{"formula": "As5 O9 Rb3", "sg": "P31m", "xc": "r2SCAN", "effective mass of holes in the a–b plane [m₀]": 3.9, "m*h,∥c [m₀]": 25}
{"formula": "Ti3RhAl2N", "sg": "Fd-3m", "xc": "r2SCAN", "Ti 3d PDOS at EF (states/eV/Ti atom)": 0.83, "Rh 4d PDOS at EF (states/eV/Rh atom)": 0.41, "Al 3p PDOS at EF (states/eV/Al atom)": 0.34, "N 2p PDOS at EF (states/eV/N atom)": 0.034}
{"formula": "Au2 Cd3 Y3", "sg": "P-62m", "xc": "r2SCAN", "ρλ figure of merit along the worst transport axis [×10⁻¹⁶ Ω m²]": 18.5}
{"formula": "In2 K3 O6 Sc1", "sg": "C2/m", "xc": "HSE06", "computed min. direct gap [eV]": 4.48, "computed band gap including spin-orbit coupling [eV]": 4.23}
{"formula": "stannite-type Ag2ZnSnS4", "case": "Sb_Sn defect", "xc": "r²SCAN with HSE06 band edges", "(0/+1) charge transition level above the VBM [eV]": 0.79, "(0/+1) charge transition level below the CBM [eV]": 0.55, "(−1/0) charge transition level above the VBM [eV]": 1.22, "(−1/0) charge transition level below the CBM [eV]": 0.13}
{"formula": "K3H2F", "sg": "Immm", "xc": "PBEsol", "vt (polycrystal) [km s⁻¹]": 2.666, "Debye temperature ΘD from the average sound velocity [K]": 320.4}
{"formula": "Rh2 Ru1 Zn1", "sg": "P4/mmm", "xc": "r2SCAN", "optical reflectivity R at 450 nm [%]": 72, "optical reflectivity R at 550 nm [%]": 72, "optical reflectivity R at 633 nm [%]": 70, "optical reflectivity R at 650 nm [%]": 70}
{"formula": "Bi1 Pd3 Sr2", "sg": "R-3m", "xc": "r2SCAN", "imaginary part of the interband dielectric function at 0.5 eV": 54, "imaginary part of the interband dielectric function at 0.75 eV": 41, "imaginary part of the interband dielectric function at 1 eV": 44, "imaginary part of the interband dielectric function at 1.25 eV": 25, "imaginary part of the interband dielectric function at 1.5 eV": 15, "imaginary part of the interband dielectric function at 2 eV": 13}
{"formula": "Fe1 Mg14 Ni1 O16", "sg": "Pmmm", "xc": "r²SCAN+U", "B0 [GPa]": 170}
{"formula": "Ba1 Cl1 N3", "sg": "P2_1/m", "xc": "r2SCAN", "phonon free energy Fph(50 K) [meV per atom]": 79, "phonon free energy Fph(100 K) [meV per atom]": 76, "phonon free energy Fph(200 K) [meV per atom]": 60, "phonon free energy Fph(298 K) [meV per atom]": 35, "phonon free energy Fph(600 K) [meV per atom]": -76, "phonon free energy Fph(1000 K) [meV per atom]": -276}
{"formula": "Co2 Fe1 Ir9", "sg": "P4/mmm", "xc": "r2SCAN", "Vzz(Fe) [×10²¹ V/m²]": -0.71, "iron electric field gradient (EFG) asymmetry parameter": 0.00, "Vzz(Co) [×10²¹ V/m²]": -1.83, "cobalt electric field gradient (EFG) asymmetry parameter": 0.00, "magnitude of the Co quadrupole coupling constant [MHz]": 18.5, "frequency of the uppermost Co NQR line [MHz]": 3.97}
{"formula": "alunite (KAl3(SO4)2(OH)6)", "xc": "r2SCAN", "shear modulus of elasticity [GPa]": 52.2, "Young's modulus of elasticity [GPa]": 123, "Poisson ratio": 0.18, "mass density [g cm⁻³]": 2.83, "bulk modulus (K) [GPa]": 55.6, "universal anisotropy index A^U": 0.96, "expt.": "density = 2.71 g/cm³ (alunite, approximate, given as specific gravity)"}
{"formula": "NaLaOsO6", "sg": "P312", "xc": "r2SCAN", "E above hull [meV per atom]": 62, "cohesive energy of the solid [eV per atom]": 5.27, "mass density [g cm⁻³]": 5.80, "ΔHf (incl. SOC) [eV per atom]": -1.912}
{"formula": "Au4InBiSb2", "sg": "I4/mmm", "xc": "r2SCAN", "average volume per atom [Å³ per atom]": 23.6}
{"formula": "Nb5B6(010)/dinickel boride (101) interface", "xc": "r²SCAN+rVV10", "work of separation W_sep [J m-2]": 5.30, "minimum atom–atom distance between film and substrate [Å]": 2.26, "work function of Nb5B6 minus that of Ni2B [eV]": -1.00}
{"formula": "Au1 S2 Ti1", "sg": "R-3m", "xc": "r2SCAN", "formation enthalpy [eV per atom]": -1.06}
{"formula": "CsSrFe3O6", "sg": "Pca21", "xc": "r²SCAN+U", "shear modulus of elasticity [GPa]": 23, "Young's modulus of elasticity [GPa]": 61}
{"formula": "Fe3 Ge2 Sc1", "sg": "P6_3/mmc", "xc": "r2SCAN", "local magnetic moment on Sc [Bohr magnetons]": -0.21, "local magnetic moment on Ge [Bohr magnetons]": -0.05}
{"formula": "Ag2 Al3 La2", "sg": "Cmcm", "xc": "r2SCAN", "Vzz(Ag) [×10²¹ V/m²]": -5.11, "silver electric field gradient (EFG) asymmetry parameter": 0.16}
{"formula": "O5 Ta1 W1", "sg": "C2/c", "xc": "r²SCAN+U", "Vzz(Ta) [×10²¹ V/m²]": 37.4, "tantalum electric field gradient (EFG) asymmetry parameter": 0.60, "magnitude of the Ta quadrupole coupling constant [MHz]": 2870, "frequency of the uppermost Ta NQR line [MHz]": 592, "Vzz(W) [×10²¹ V/m²]": 28.1, "tungsten electric field gradient (EFG) asymmetry parameter": 0.37}
{"formula": "Mn4 Ta3 Ti1", "sg": "P4/mmm", "xc": "r2SCAN", "ε1 at 633 nm": 20, "dielectric loss factor ε″ at 633 nm wavelength": 32}
{"formula": "Al3 Co1 Er1", "sg": "Pnma", "xc": "r2SCAN", "remark": "4f moments left out", "total magnetic moment per atom [μB per atom]": 0.00}
{"formula": "titanium trisulfide (10-1)/monoclinic bismuth vanadate (110) interface, coincidence cell 3", "xc": "r²SCAN+rVV10", "work of separation W_sep [J m-2]": 0.389, "minimum atom–atom distance between film and substrate [Å]": 2.21, "interfacial dipole shift [eV]": 0.364}
{"formula": "Mg1 Rh1 Ru1 Ta1", "sg": "F-43m", "xc": "r2SCAN", "bulk resistivity at room temperature [uOhm cm]": 15.0}